{"compound": "hafnium disulfide (0001) with a potassium cuprate(III) (110) overlayer", "method": "r2SCAN+rVV10", "ideal work of separation (W_sep) [J m-2]": 0.25, "smallest cross-interface atomic separation [Å]": 3.19, "interface dipole [eV]": -1.27}
{"compound": "monoclinic Na2SrBr2Cl2", "space_group": "C2/m", "method": "r2SCAN+rVV10", "calculated E_gap [eV]": 4.78}
{"compound": "cubic Sr4Ir6O19", "space_group": "I23", "method": "r2SCAN", "N(EF) [per eV per atom]": 0.20}
{"compound": "Y2Cu2S5", "space_group": "P42/m", "method": "HSE06", "calculated E_gap [eV]": 0.00}